Computed values

| Crystal | Symmetry | System | Functional | Remark | Result |
|---|---|---|---|---|---|
| AcAgOTe | P4/nmm, no. 129 | - | HSE06 | - | calculated smallest direct gap 2.150 eV |
| Pr₄Si₃S₁₂ | R3c, no. 161 | - | r²SCAN | - | vibrational free energy (50 K) 44 meV/atom; vibrational free energy (100 K) 40 meV/atom; vibrational free energy (200 K) 24 meV/atom; vibrational free energy (298 K) -1 meV/atom; vibrational free energy (600 K) -119 meV/atom; vibrational free energy (1000 K) -334 meV/atom |
| C₁₆H₂₄CoN₆O₁₂ | P1̄, no. 2 | - | r2SCAN+rVV10 | - | energy above hull 147 meV/atom; cohesive energy 4.74 eV/atom; density 1.76 g/cm³ |
| Ta3MoC2 | P3m1 | neutral C vacancy (next to 3 Mo and 3 Ta), 24-atom cell | PBEsol | - | density of states within about 0.4 eV of the Fermi level 0.510 states/eV per atom |
| RbTlMnCl₄ | P2₁/m, no. 11 | - | r2SCAN+U+rVV10 | - | electrons per atom (filled shells, Rb 4p) 6.0; band centre from the valence band top (filled shells, Rb 4p) -9.22 eV; electrons per atom (filled shells, Tl 6s) 2.0; band centre from the valence band top (filled shells, Tl 6s) -3.04 eV; electrons per atom (filled shells, Tl 6p) 0.7; electrons per atom (filled shells, Mn 3d) 5.2 |
| Ti₆InBi | Amm2, no. 38 | neutral Bi vacancy, supercell size: 32 atoms, reference: pure elements | mBEEF | doubtful: it includes the strain energy of another functional's geometry | defect formation energy 3.79 eV |
| Fr₂RhF₅ | P4/mmm, no. 123 | - | r²SCAN | - | lattice constant a 6.753 Å; lattice constant c 4.063 Å; density 5.771 g/cm³; mean distance to the nearest neighbour 2.282 Å; shortest distance from Rh to its first shell of neighbours 1.980 Å; longest distance from Rh to its first shell of neighbours 2.031 Å |
| defect chalcopyrite CdGa2Te4 | I-4 | - | a thermal average over PBEsol's bands (fitted to HSE06's, with spin-orbit coupling) | - | electrons' conductivity mass on HSE06's bands 0.172 mₑ |
| CaLa₃Fe₄O₁₂ | Pm, no. 6 | - | r2SCAN+U | - | states at the Fermi level 0.13 per eV per atom |
| CsPdO₆Br | P312, no. 149 | +2.25% (112̄0) biaxial strain, out-of-plane dimension fixed | DD-r2SCANH | - | calculated smallest direct gap 3.719 eV |
| CaNb₂Ru₃ | P4/mmm, no. 123 | - | r2SCAN, from the Fermi surface | - | mean plasma frequency 2.34 eV |
| (101)-oriented TiAl₃ surface | I4/mmm, no. 139 | top layer a half-occupied layer of Al, then Al, Ti, Al and Ti | r²SCAN | - | work function 4.36 eV |
| PbGe₂Si₂ | Imm2, no. 44 | using the SnGe₂Si₂ cell parameters | PET-OMAD-S (machine-learned potential) | - | lowest optical phonon at the zone centre (negative if imaginary) 28.01 cm⁻¹ |
| NbIrSn | F-43m | - | r²SCAN | - | largest Pockels coefficient 2.79 pm/V; largest n3r 243 pm/V; largest n3r over the permittivity along the field 8.15 pm/V; refractive index 4.431 |
| Ge₂Sn₂SSe₃ | Pmm2, no. 25 | - | MACE-MPA-0 (machine-learned potential) | - | lowest optical phonon at the zone centre (negative if imaginary) -67.18 cm⁻¹ |
| CsPdAlF₆ | Pnma, no. 62 | - | r²SCAN | - | mean Bader charge (Cs) 0.95 e; mean Bader charge (Pd) 1.34 e; mean Bader charge (Al) 2.64 e; mean Bader charge (F) -0.82 e |